First-principles data

Calculations on cubic hafnium dodecaboride (HfB12) (space group Fm-3m) with BEEF-vdW yield a cell volume V (52 atoms) of 401.7 Å³.

Calculations on PdCuSi4 (space group R-3m) with GGA-PBE yield a unit cell volume (hexagonal axes, 18 atoms) of 283.3 Å³.